r2SCAN meta-GGA run on Chevrel-phase Mo₆AgS₈ finished: cell volume V (hexagonal axes, Z = 3) = 823.0 Å³, volume per atom = 18.29 Å³
MACE-MPA-0 (machine-learned potential) run on SnPbIn₂Rb₂ (space group P4mm) finished: unit cell volume = 229.0 Å³, number of atoms in the cell = 6
DFT (PBE) run on Li4SnSiP4 (space group Amm2) finished: conventional cell volume (20 atoms) = 373.2 Å³, volume per atom = 18.66 Å³
r²SCAN+rVV10 run on In₄SbTe₃ (space group Pm3̄m) finished: unit-cell volume (Z = 1) = 233.3 Å³
r²SCAN+rVV10 run on Sn3Ge12Si (space group R3m) finished: cell volume (hexagonal axes, 48 atoms) = 1183 Å³
SevenNet-l3i5+D3(BJ) (machine-learned potential) run on ordered Hf₀.₅Zr₀.₅O₂ (space group P2₁/c) finished: cell volume V = 154.2 Å³, number of atoms in the cell = 12
r2SCAN meta-GGA run on InAu₃Mg₄ (space group R3̄m) finished: unit cell volume (hexagonal axes, 24 atoms) = 443.2 Å³
DFT (PBEsol) run on Mn₄TaSc (space group P4/mmm) finished: unit cell volume = 80.16 Å³, number of formula units Z = 1
SevenNet-0 (machine-learned potential) run on FeGa₂AsS₃ (space group Cm) (remark: not the ground state) finished: cell volume = 323.4 Å³, number of formula units Z = 2
LC-ωPBE run on NaLiHgTe2 (space group I-4m2) finished: cell volume V (10 atoms) = 283.6 Å³, volume per atom = 28.36 Å³
r2SCAN meta-GGA run on CuSrF₄ (space group I4/mcm) finished: conventional cell volume = 339.4 Å³, number of atoms in the cell = 24
PET-OMAD-S (machine-learned potential) run on diiridium phosphide (space group Fm3̄m) finished: unit-cell volume = 169.6 Å³, number of formula units Z = 4
DFT (PBEsol) run on Co2Pd (space group Immm) finished: volume of the conventional unit cell (Z = 2) = 71.62 Å³
rVV10 run on Nb₃TiS₈ (space group C2/m) finished: volume of the conventional unit cell (24 atoms) = 476.4 Å³
PET-OMat-S (machine-learned potential) run on Fe2TiO5 (space group Cmc21) finished: conventional cell volume = 377.7 Å³, number of atoms in the cell = 32
HSE06+D3 run on arsenic triselenide (space group P2₁/c) finished: volume of the conventional unit cell = 474.4 Å³, number of formula units Z = 4